Simulation summary

With HSE06+SOC, we obtain for Mg₃Hf₂TiN₆ (space group No. 12) a undoped Seebeck coefficient (best conducting, 900 K) of -395 μV/K, a undoped Seebeck coefficient (second, 900 K) of -265 μV/K and a undoped Seebeck coefficient (third, 900 K) of -321 μV/K.

With r2SCAN+SOC, we obtain for Ba2SrGa2As4 (space group C2/m) (remark: The undoped crystal's own electrons and holes change the coefficient by 10 μV/K or more up to 10¹⁹ per cm³ at 300 K, up to 10²⁰ at 600 K and up to 10²⁰ at 900 K, and the second set's often at heavier doping and lower temperature too. Those values, of which some even have their sign reversed, hang on the gap, and on giving electrons and holes the same relaxation time. r2SCAN usually makes a gap too narrow. HSE06 gives these bands a gap of 0.44 eV) a undoped Seebeck coefficient (300 K) of -148 μV/K, a undoped Seebeck coefficient (600 K) of -90 μV/K and a undoped Seebeck coefficient (900 K) of -76 μV/K.

With r2SCAN+SOC, we obtain for MgHfPd₂Bi₂ (space group No. 122) (remark: The undoped crystal's own electrons and holes change the coefficient by 10 μV/K or more up to 10¹⁹ per cm³ at 300 K, up to 10²⁰ at 600 K and up to 10²⁰ at 900 K, and the second set's often at heavier doping and lower temperature too. Those values hang on the overlap, and on giving electrons and holes the same relaxation time. HSE06 gives these bands no gap) a undoped Seebeck coefficient (300 K) of 36 μV/K, a undoped Seebeck coefficient (600 K) of 30 μV/K and a undoped Seebeck coefficient (900 K) of 21 μV/K.

With r2SCAN+SOC, we obtain for CaIr₂Ge₂ (space group No. 139) (remark: The undoped crystal's own electrons and holes change the coefficient by 10 μV/K or more up to 10²¹ per cm³ at 300 K, up to 10²¹ at 600 K and up to 10²¹ at 900 K, and the second set's often at heavier doping and lower temperature too. Those values, of which some even have their sign reversed, hang on the overlap, and on giving electrons and holes the same relaxation time) a undoped Seebeck coefficient (300 K) of -1 μV/K, a undoped Seebeck coefficient (600 K) of -1 μV/K and a undoped Seebeck coefficient (900 K) of -2 μV/K.